{"compound": "Ni3Zn2Al", "space_group": "P4/mmm", "method": "r2SCAN", "interband ε2 at 3 eV": 6.7, "interband ε2 at 5 eV": 8.1}
{"compound": "monoclinic Sn₄SbAsTe₂", "space_group": "P2/m", "method": "r²SCAN+rVV10", "interband ε2 at 3 eV": 12, "interband ε2 at 5 eV": 2.7}
{"compound": "orthorhombic Li₄La₃Ge₄", "space_group": "Immm", "method": "r2SCAN", "interband ε2 at 0.5 eV": 20, "interband ε2 at 0.75 eV": 15, "interband ε2 at 1 eV": 12, "interband ε2 at 1.25 eV": 12, "interband ε2 at 1.5 eV": 13, "interband ε2 at 2 eV": 14}
{"compound": "orthorhombic Am₃Si₄", "space_group": "Immm", "method": "r2SCAN", "interband ε2 at 0.5 eV": 22, "interband ε2 at 0.75 eV": 20, "interband ε2 at 1 eV": 20, "interband ε2 at 1.25 eV": 22, "interband ε2 at 1.5 eV": 18, "interband ε2 at 2 eV": 15}
{"compound": "tetragonal Sc₂RuZn", "space_group": "P4/mmm", "method": "r2SCAN", "interband ε2 at 0.5 eV": 38, "interband ε2 at 0.75 eV": 8.7, "interband ε2 at 1 eV": 8.2, "interband ε2 at 1.25 eV": 18, "interband ε2 at 1.5 eV": 16, "interband ε2 at 2 eV": 17}
{"compound": "monoclinic CaLa₂ScTe₄", "space_group": "P2/m", "method": "r²SCAN+rVV10", "interband ε2 at 0.5 eV": 20, "interband ε2 at 0.75 eV": 5.1, "interband ε2 at 1 eV": 3.1, "interband ε2 at 1.25 eV": 2.7, "interband ε2 at 1.5 eV": 2.4, "interband ε2 at 2 eV": 2.3}
{"compound": "hexagonal HfAu₆Zn₆", "space_group": "P6/mmm", "method": "r2SCAN", "interband ε2 at 0.5 eV": 77, "interband ε2 at 0.75 eV": 67, "interband ε2 at 1 eV": 60, "interband ε2 at 1.25 eV": 47, "interband ε2 at 1.5 eV": 37, "interband ε2 at 2 eV": 25}
{"compound": "monoclinic AuTeSe₄", "space_group": "C2/m", "method": "r²SCAN+rVV10", "interband ε2 at 3 eV": 15, "interband ε2 at 5 eV": 5.9}
{"compound": "tetragonal YPt₆Ga", "space_group": "P4/mmm", "method": "r2SCAN", "interband ε2 at 0.5 eV": 24, "interband ε2 at 0.75 eV": 30, "interband ε2 at 1 eV": 32, "interband ε2 at 1.25 eV": 32, "interband ε2 at 1.5 eV": 27, "interband ε2 at 2 eV": 27}
{"compound": "hexagonal BaMg₂", "space_group": "P6₃/mmc", "method": "r2SCAN", "interband ε2 at 3 eV": 6.3, "interband ε2 at 5 eV": 1.8}
{"compound": "tetragonal YPtCuGa₂", "space_group": "P4/nmm", "method": "r2SCAN", "interband ε2 at 0.5 eV": 71, "interband ε2 at 0.75 eV": 50, "interband ε2 at 1 eV": 35, "interband ε2 at 1.25 eV": 21, "interband ε2 at 1.5 eV": 16, "interband ε2 at 2 eV": 12}
{"compound": "orthorhombic Sr₂Au₄Zn₅", "space_group": "Fmmm", "method": "r2SCAN", "interband ε2 at 0.5 eV": 72, "interband ε2 at 0.75 eV": 66, "interband ε2 at 1 eV": 37, "interband ε2 at 1.25 eV": 24, "interband ε2 at 1.5 eV": 19, "interband ε2 at 2 eV": 12}